orthorhombic FMnO in Imma, at a temperature of 600 K by r²SCAN+U -> median group velocity of heat-carrying phonons along the direction of lowest thermal conductivity 2.0 km s⁻¹, median relaxation time of heat-carrying phonons along the lowest-κ direction 3.3 ps
trigonal InSe<sub>3</sub>Y in P3m1, at a temperature of 300 K by r²SCAN+rVV10 -> median heat-carrier speed in the most thermally conductive direction 1.5 km s⁻¹, median phonon lifetime (heat-carrying modes, κ<sub>max</sub> direction) 21 ps
Zr2SeS3 in Pmn21, at 300 K by r²SCAN+rVV10 -> median heat-carrier speed in the most thermally conductive direction 3.0 km s⁻¹, median phonon lifetime (heat-carrying modes, κ<sub>max</sub> direction) 20 ps
trigonal BaO<sub>6</sub>RhSb in P312, at a temperature of 600 K by r2SCAN -> median heat-carrier speed in the most thermally conductive direction 1.9 km s⁻¹, median phonon lifetime (heat-carrying modes, κ<sub>max</sub> direction) 3.9 ps
trigonal Ca<sub>2</sub>Ga<sub>2</sub>S<sub>3</sub>Se<sub>2</sub> in P-3m1, at a temperature of 300 K by r²SCAN+rVV10 -> median group velocity of heat-carrying phonons along the direction of lowest thermal conductivity 0.98 km s⁻¹, median relaxation time of heat-carrying phonons along the lowest-κ direction 46 ps
orthorhombic Ba<sub>2</sub>InSe<sub>5</sub>Tm in Cmc2<sub>1</sub>, at a temperature of 600 K by r²SCAN+rVV10 -> median group velocity of heat-carrying phonons along the direction of lowest thermal conductivity 1.3 km s⁻¹, median relaxation time of heat-carrying phonons along the lowest-κ direction 11 ps
tetragonal AsCaRb in P4/nmm, at a temperature of 300 K by r²SCAN+rVV10 -> median group velocity of heat-carrying phonons along the direction of lowest thermal conductivity 1.4 km s⁻¹, median relaxation time of heat-carrying phonons along the lowest-κ direction 8.7 ps
orthorhombic GeSi<sub>3</sub>Ti<sub>2</sub> in Pmmn, at a temperature of 600 K by r2SCAN -> median group velocity of heat-carrying phonons along the direction of lowest thermal conductivity 3.2 km s⁻¹, median relaxation time of heat-carrying phonons along the lowest-κ direction 9.9 ps
trigonal CrSTe in P3m1, at a temperature of 600 K by r²SCAN+rVV10 -> median heat-carrier speed in the most thermally conductive direction 1.6 km s⁻¹, median phonon lifetime (heat-carrying modes, κ<sub>max</sub> direction) 5.6 ps
orthorhombic magnesium thioaluminate in Pnma, at a temperature of 300 K by r2SCAN -> median group velocity of heat-carrying phonons along the direction of lowest thermal conductivity 2.6 km s⁻¹, median relaxation time of heat-carrying phonons along the lowest-κ direction 8.6 ps
hexagonal As<sub>2</sub>MgO<sub>6</sub> in P6<sub>3</sub>/mcm, at a temperature of 300 K by r2SCAN -> median heat-carrier speed in the most thermally conductive direction 4.1 km s⁻¹, median phonon lifetime (heat-carrying modes, κ<sub>max</sub> direction) 6.8 ps
ScPSe4 in C2/m, at 600 K by r²SCAN+rVV10 -> median heat-carrier speed in the most thermally conductive direction 1.3 km s⁻¹, median phonon lifetime (heat-carrying modes, κ<sub>max</sub> direction) 4.1 ps
orthorhombic La<sub>3</sub>O<sub>8</sub>PbV in Cmcm, at a temperature of 300 K by r2SCAN -> median group velocity of heat-carrying phonons along the direction of lowest thermal conductivity 1.6 km s⁻¹, median relaxation time of heat-carrying phonons along the lowest-κ direction 13 ps
orthorhombic ytterbium thioaluminate in Cccm, at a temperature of 600 K by r2SCAN -> median group velocity of heat-carrying phonons along the direction of lowest thermal conductivity 1.7 km s⁻¹, median relaxation time of heat-carrying phonons along the lowest-κ direction 6.1 ps
orthorhombic AgBaS<sub>3</sub>Y in Cmcm, at a temperature of 300 K by r2SCAN -> median group velocity of heat-carrying phonons along the direction of lowest thermal conductivity 1.7 km s⁻¹, median relaxation time of heat-carrying phonons along the lowest-κ direction 16 ps
trigonal BaO<sub>6</sub>SnTe in P-31c, at a temperature of 600 K by r2SCAN -> median group velocity of heat-carrying phonons along the direction of lowest thermal conductivity 1.8 km s⁻¹, median relaxation time of heat-carrying phonons along the lowest-κ direction 6.6 ps
orthorhombic dineodymium trisulfide, at a temperature of 300 K by r2SCAN -> median heat-carrier speed in the most thermally conductive direction 1.8 km s⁻¹, median phonon lifetime (heat-carrying modes, κ<sub>max</sub> direction) 6.8 ps